Simulation summary

Ac2CuUS6 (C2/m) by r²SCAN → sizes of spin moments (with spin-orbit coupling, U) 1.17 μB
MnAuS2 (R-3m) by r²SCAN → sizes of spin moments (with spin-orbit coupling, Mn) 3.84 μB, net spin moment (with spin-orbit coupling) 4.00 μB per formula unit